Calculated properties

GaScO₃ (P6₃/mmc, #194) was studied in HSE06, where its unit-cell volume equals 109.8 Å³ and its number of atoms in the cell equals 10.
Within HSE06+D3(BJ), GaAgP₂S₆ (C2, #5) is found to have a unit-cell volume (Z = 2) of 391.8 Å³ and a volume per atom of 19.59 Å³.
spinel mercury chromium sulfide was studied in r2SCANh, where its cell volume V equals 1089 Å³, its number of atoms in the cell equals 56 and its volume per atom equals 19.45 Å³.
indium monosulfide (Fm3̄m, #225) was studied in r2SCAN, where its conventional cell volume equals 179.2 Å³ and its number of atoms in the cell equals 8.
Within r2SCAN, FeRbIBr₂ (Cm, #8) is found to have a unit cell volume (40 atoms) of 1674 Å³.
CSi₃ (R3m, #160) was studied in PET-MAD-S 1.6 (machine-learned potential), where its volume of the conventional unit cell (hexagonal axes) equals 174.8 Å³, its number of formula units Z equals 3 and its volume per atom equals 14.57 Å³.
DyFe4Si2 (P42/mnm) was studied in PBEsol, where its volume of the unit cell equals 179.2 Å³, its number of atoms in the cell equals 14 and its volume per atom equals 12.80 Å³.
Within SevenNet-l3i5 (machine-learned potential), AgCu₂LiO₄ (Pmm2, #25) is found to have a unit-cell volume of 93.99 Å³, a number of formula units Z of 1 and a volume per atom of 11.75 Å³.
Ti8Ga2C4Bi3 (R3) was studied in r2SCAN, where its cell volume (hexagonal axes) equals 1766 Å³, its number of formula units Z equals 6 and its volume per atom equals 17.31 Å³.
ZrCuGe2 (P4/nmm) was studied in PBEsol, where its unit cell volume equals 128.4 Å³ and its number of formula units Z equals 2.
Within PBEsol, InWO₄ (P2₁/c, #14) is found to have a unit cell volume of 145.0 Å³ and a number of atoms in the cell of 12.
Within HSE06, ordered Al₀.₅Sc₀.₅N (C2/m, #12) is found to have a cell volume V (24 atoms) of 237.0 Å³.
Within r2SCAN+rVV10, GaGeSe (P6₃mc, #186) is found to have a volume of the unit cell (12 atoms) of 288.6 Å³.
Within SevenNet-l3i5 (machine-learned potential), ScNbBi (Fmmm) is found to have a unit cell volume (Z = 8) of 543.9 Å³.
Pt₅ScP (P4/mmm, #123) was studied in HISS, where its unit-cell volume (Z = 1) equals 106.8 Å³ and its volume per atom equals 15.26 Å³.
Within r2SCAN+rVV10, Mg2(NO3)(OH)3 (P21) is found to have a volume of the conventional unit cell (Z = 2) of 231.8 Å³.
Sc2C (P-3m1) was studied in PBEsol, where its unit cell volume equals 52.62 Å³ and its number of atoms in the cell equals 3.
Within r2SCAN, MgYb₂Si₂ (P4/mbm, #127) is found to have a unit cell volume (Z = 2) of 217.2 Å³.
Cu₃ScY₂ (P4/mmm, #123) was studied in r2SCAN, where its unit-cell volume equals 116.7 Å³, its number of formula units Z equals 1 and its volume per atom equals 19.46 Å³.
Within r2SCAN, In₄AuAgYb₂ (Amm2, #38) is found to have a cell volume of 373.5 Å³, a number of formula units Z of 2 and a volume per atom of 23.34 Å³.
potassium metaborate (R3̄c, #167) was studied in r2SCAN, where its conventional cell volume (hexagonal axes, Z = 18) equals 1024 Å³.
Within PBEsol, InCoAgPd₃ (P3m1, #156) is found to have a unit cell volume (6 atoms) of 91.38 Å³.
IrLaAsO (P4/nmm, #129) was studied in MACE-MPA-0 (machine-learned potential), where its unit cell volume equals 144.1 Å³ and its number of formula units Z equals 2.
Mg2GaPN4 (Pmn21) was studied in HSE06, where its unit cell volume (16 atoms) equals 175.2 Å³.
Within MACE-MPA-0 (machine-learned potential), thallium gallium telluride (I4/mcm, #140) is found to have a unit cell volume (Z = 4) of 521.7 Å³.
Within PBEsol, MgLaCuAsP (Cm) is found to have a volume of the conventional unit cell (30 atoms) of 627.4 Å³.
Ni₂IrTiSi₈ (Cmmm, #65) was studied in PBEsol, where its unit cell volume equals 341.0 Å³ and its number of atoms in the cell equals 24.
Within r2SCAN, Ag3SrTa3O10 (Fmm2) is found to have a cell volume V (Z = 4) of 939.8 Å³.
Within RPBE, NaSeH (Pbcm) is found to have a volume of the unit cell of 265.0 Å³, a number of atoms in the cell of 12 and a volume per atom of 22.08 Å³.
Within rigid-ion Morse (force field), ZnCaO₂ (P3m1, #156) is found to have a cell volume of 59.88 Å³ and a number of formula units Z of 1.
Within PBE, potassium tetrafluoronickelate(II) (I4/mmm, #139) is found to have a cell volume of 219.1 Å³ and a number of atoms in the cell of 14.
Within PET-OMat-S (machine-learned potential), NbPt2Ag (P4/mmm) is found to have a cell volume (4 atoms) of 67.18 Å³ and a volume per atom of 16.79 Å³.